Calculated properties

Task: estimate the DFT-r2SCAN result for ordered Hf0.25Zr0.75O2 (space group #1) (temp. 300 K).
Answer: lattice thermal conductivity (a) 7.8 W/(m K), lattice thermal conductivity (b) 8.8 W/(m K) and lattice thermal conductivity (c) 7.8 W/(m K)

Q: What does r²SCAN+rVV10 give for CuGeS3 (space group #11) (temp. 300 K) (remark: metallic, and in good metals electrons carry most of the heat; the lattice part leaves out scattering by electrons, so may be too high)?
A: The lattice thermal conductivity is 6.1 W/(m K), the isotopically pure lattice thermal conductivity is 6.2 W/(m K), the lattice thermal conductivity in 100 nm grains is 4.4 W/(m K), the lattice thermal diffusivity is 3.4 mm²/s, the isochoric heat capacity is 1.81 MJ/(m³ K) and the heat capacity weighted anharmonic linewidth percent of frequency is 1.7.

Task: estimate the DFT-r2SCAN result for Cu2ZnSiTe2S2 (space group #42) (temp. 600 K).
Answer: lattice thermal conductivity 2.2 W/(m K), isotopically pure lattice thermal conductivity 2.2 W/(m K), lattice thermal conductivity in 100 nm grains 1.4 W/(m K), lattice thermal diffusivity 1.2 mm²/s, isochoric heat capacity 1.84 MJ/(m³ K) and heat capacity weighted anharmonic linewidth percent of frequency 6.9

Q: What does r²SCAN+rVV10 give for Sr3BiP (space group Pnma) (at 600 K)?
A: The lattice thermal conductivity (a) is 0.47 W/(m K), the lattice thermal conductivity (b) is 0.51 W/(m K) and the lattice thermal conductivity (c) is 0.42 W/(m K).

Task: estimate the DFT-r2SCAN result for SrAl4S7 (space group #31) (temp. 300 K).
Answer: lattice thermal conductivity (a) 0.69 W/(m K), lattice thermal conductivity (b) 1.2 W/(m K) and lattice thermal conductivity (c) 1.2 W/(m K)

Task: estimate the DFT-r2SCAN result for gadolinium aluminate perovskite (temp. 600 K).
Answer: lattice thermal conductivity 5.0 W/(m K), isotopically pure lattice thermal conductivity 5.1 W/(m K), lattice thermal conductivity in 100 nm grains 3.9 W/(m K), lattice thermal diffusivity 1.4 mm²/s, isochoric heat capacity 3.67 MJ/(m³ K) and heat capacity weighted anharmonic linewidth percent of frequency 3.9

Q: What does DFT-r2SCAN give for Sr3CoN3 (space group P63/m) (at 300 K)?
A: The lattice thermal conductivity (a) is 4.6 W/(m K), the lattice thermal conductivity (b) is 4.6 W/(m K) and the lattice thermal conductivity (c) is 7.7 W/(m K).

Q: What does DFT-r2SCAN give for TiPN3 (space group #38) (temp. 300 K)?
A: The lattice thermal conductivity (a) is 29 W/(m K), the lattice thermal conductivity (b) is 21 W/(m K) and the lattice thermal conductivity (c) is 10 W/(m K).

Q: What does DFT-r2SCAN give for MgZnPdO4 (space group #74) (temp. 300 K)?
A: The lattice thermal conductivity (a) is 22 W/(m K), the lattice thermal conductivity (b) is 32 W/(m K) and the lattice thermal conductivity (c) is 25 W/(m K).

Q: What does DFT-r2SCAN give for Ba2ZnTeO6 (space group #225) (temp. 600 K)?
A: The lattice thermal conductivity is 2.3 W/(m K), the isotopically pure lattice thermal conductivity is 2.3 W/(m K), the lattice thermal conductivity in 100 nm grains is 2.0 W/(m K), the lattice thermal diffusivity is 0.79 mm²/s, the isochoric heat capacity is 2.90 MJ/(m³ K) and the heat capacity weighted anharmonic linewidth percent of frequency is 5.3.

Q: What does r²SCAN+U give for BaMgVF6 (space group #163) (temp. 300 K)?
A: The lattice thermal conductivity (a) is 2.1 W/(m K), the lattice thermal conductivity (b) is 2.1 W/(m K) and the lattice thermal conductivity (c) is 1.7 W/(m K).

Q: What does DFT-r2SCAN give for Zr2RuPtSb2 (space group #122) (temp. 300 K)?
A: The lattice thermal conductivity is 11 W/(m K), the isotopically pure lattice thermal conductivity is 12 W/(m K), the lattice thermal conductivity in 100 nm grains is 6.4 W/(m K), the lattice thermal diffusivity is 6.1 mm²/s, the isochoric heat capacity is 1.85 MJ/(m³ K) and the heat capacity weighted anharmonic linewidth percent of frequency is 0.37.

Task: estimate the DFT-r2SCAN result for ZnS (zinc sulfide) (space group #156) (temp. 600 K).
Answer: lattice thermal conductivity 11 W/(m K), isotopically pure lattice thermal conductivity 12 W/(m K), lattice thermal conductivity in 100 nm grains 5.7 W/(m K), lattice thermal diffusivity 5.4 mm²/s, isochoric heat capacity 2.06 MJ/(m³ K) and heat capacity weighted anharmonic linewidth percent of frequency 4.1

Q: What does r²SCAN+U give for NiFeTeO6 (space group #102) (temp. 300 K)?
A: The lattice thermal conductivity (a) is 12 W/(m K), the lattice thermal conductivity (b) is 12 W/(m K) and the lattice thermal conductivity (c) is 14 W/(m K).

Q: What does r²SCAN+rVV10 give for ZrS2 (zirconium disulfide) (space group #186) (temp. 300 K)?
A: The lattice thermal conductivity is 11 W/(m K), the isotopically pure lattice thermal conductivity is 11 W/(m K), the lattice thermal conductivity in 100 nm grains is 5.9 W/(m K), the lattice thermal diffusivity is 6.6 mm²/s, the isochoric heat capacity is 1.62 MJ/(m³ K) and the heat capacity weighted anharmonic linewidth percent of frequency is 4.7.
As measured, ZrS2 (P-3m1) has a thermal conductivity of 2.22 W/(m K).

Task: estimate the DFT-r2SCAN result for VP4 (vanadium tetraphosphide) (space group #15) (temp. 600 K).
Answer: lattice thermal conductivity 12 W/(m K), isotopically pure lattice thermal conductivity 12 W/(m K), lattice thermal conductivity in 100 nm grains 8.3 W/(m K), lattice thermal diffusivity 5.0 mm²/s, isochoric heat capacity 2.38 MJ/(m³ K) and heat capacity weighted anharmonic linewidth percent of frequency 1.1

Task: estimate the r²SCAN+rVV10 result for Sr2MgBiSb (space group #36) (temp. 300 K).
Answer: lattice thermal conductivity 1.6 W/(m K), isotopically pure lattice thermal conductivity 1.6 W/(m K), lattice thermal conductivity in 100 nm grains 1.1 W/(m K), lattice thermal diffusivity 1.3 mm²/s, isochoric heat capacity 1.17 MJ/(m³ K) and heat capacity weighted anharmonic linewidth percent of frequency 1.9

Task: estimate the DFT-r2SCAN result for Na3FeS3 (space group #14) (temp. 300 K).
Answer: lattice thermal conductivity (a) 0.87 W/(m K), lattice thermal conductivity (b) 0.91 W/(m K) and lattice thermal conductivity (c) 0.83 W/(m K)

Task: estimate the DFT-r2SCAN result for Na2MnCr2Se6 (space group C2/m) (at 300 K).
Answer: lattice thermal conductivity (a) 4.9 W/(m K), lattice thermal conductivity (b) 4.0 W/(m K) and lattice thermal conductivity (c) 1.3 W/(m K)

Task: estimate the DFT-r2SCAN result for LaAsO4 (lanthanum arsenate) (space group #88) (temp. 600 K).
Answer: lattice thermal conductivity 3.3 W/(m K), isotopically pure lattice thermal conductivity 3.3 W/(m K), lattice thermal conductivity in 100 nm grains 2.7 W/(m K), lattice thermal diffusivity 1.2 mm²/s, isochoric heat capacity 2.84 MJ/(m³ K) and heat capacity weighted anharmonic linewidth percent of frequency 2.8

Task: estimate the DFT-r2SCAN result for Na2Zn2O3 (space group #96) (temp. 300 K).
Answer: lattice thermal conductivity 3.7 W/(m K), isotopically pure lattice thermal conductivity 3.7 W/(m K), lattice thermal conductivity in 100 nm grains 2.7 W/(m K), lattice thermal diffusivity 1.3 mm²/s, isochoric heat capacity 2.77 MJ/(m³ K) and heat capacity weighted anharmonic linewidth percent of frequency 3.5

Task: estimate the DFT-r2SCAN result for Cu2Cr3SnS8 (space group R-3m) (at 300 K) (remark: metallic, and in good metals electrons carry most of the heat; the lattice part leaves out scattering by electrons, so may be too high).
Answer: lattice thermal conductivity (a) 12 W/(m K), lattice thermal conductivity (b) 12 W/(m K) and lattice thermal conductivity (c) 13 W/(m K)

Task: estimate the DFT-r2SCAN result for Föppl-structure lithium peroxide (temp. 300 K).
Answer: lattice thermal conductivity 6.8 W/(m K), isotopically pure lattice thermal conductivity 6.8 W/(m K), lattice thermal conductivity in 100 nm grains 6.1 W/(m K), lattice thermal diffusivity 1.8 mm²/s, isochoric heat capacity 3.81 MJ/(m³ K) and heat capacity weighted anharmonic linewidth percent of frequency 4.0

Q: What does DFT-r2SCAN give for SrTiSi3O9 (space group P-6c2) (at 600 K)?
A: The lattice thermal conductivity (a) is 1.7 W/(m K), the lattice thermal conductivity (b) is 1.7 W/(m K) and the lattice thermal conductivity (c) is 2.5 W/(m K).

Task: estimate the DFT-r2SCAN result for rhombohedral Al4C3 (space group R-3m) (at 300 K).
Answer: lattice thermal conductivity (a) 29 W/(m K), lattice thermal conductivity (b) 29 W/(m K) and lattice thermal conductivity (c) 28 W/(m K)

Task: estimate the DFT-r2SCAN result for CoMnCr4S8 (space group #216) (temp. 300 K).
Answer: lattice thermal conductivity 20 W/(m K), isotopically pure lattice thermal conductivity 20 W/(m K), lattice thermal conductivity in 100 nm grains 8.1 W/(m K), lattice thermal diffusivity 9.9 mm²/s, isochoric heat capacity 2.04 MJ/(m³ K) and heat capacity weighted anharmonic linewidth percent of frequency 0.53

Q: What does r²SCAN+rVV10 give for La2Br5 (space group #11) (temp. 300 K)?
A: The lattice thermal conductivity (a) is 0.99 W/(m K), the lattice thermal conductivity (b) is 2.0 W/(m K) and the lattice thermal conductivity (c) is 1.3 W/(m K).

Task: estimate the r²SCAN+U result for LuTiO3 (space group #62) (temp. 600 K).
Answer: lattice thermal conductivity 2.5 W/(m K), isotopically pure lattice thermal conductivity 2.5 W/(m K), lattice thermal conductivity in 100 nm grains 2.1 W/(m K), lattice thermal diffusivity 0.72 mm²/s, isochoric heat capacity 3.44 MJ/(m³ K) and heat capacity weighted anharmonic linewidth percent of frequency 5.5

Q: What does DFT-r2SCAN give for EuCdB5O10 (space group P21/c) (at 300 K)?
A: The lattice thermal conductivity (a) is 3.0 W/(m K), the lattice thermal conductivity (b) is 2.9 W/(m K) and the lattice thermal conductivity (c) is 2.6 W/(m K).

Q: What does DFT-r2SCAN give for pyrochlore mercury pyroantimonate (temp. 600 K)?
A: The lattice thermal conductivity is 3.2 W/(m K), the isotopically pure lattice thermal conductivity is 3.2 W/(m K), the lattice thermal conductivity in 100 nm grains is 2.5 W/(m K), the lattice thermal diffusivity is 1.1 mm²/s, the isochoric heat capacity is 3.02 MJ/(m³ K) and the heat capacity weighted anharmonic linewidth percent of frequency is 3.5.

Task: estimate the r²SCAN+U result for Mg14NiCoO16 (space group #47) (temp. 600 K).
Answer: lattice thermal conductivity 16 W/(m K), isotopically pure lattice thermal conductivity 16 W/(m K), lattice thermal conductivity in 100 nm grains 8.9 W/(m K), lattice thermal diffusivity 3.8 mm²/s, isochoric heat capacity 4.12 MJ/(m³ K) and heat capacity weighted anharmonic linewidth percent of frequency 2.1

Task: estimate the r²SCAN+rVV10 result for Cd3Se2S (space group #9) (temp. 300 K).
Answer: lattice thermal conductivity (a) 5.4 W/(m K), lattice thermal conductivity (b) 4.8 W/(m K) and lattice thermal conductivity (c) 5.2 W/(m K)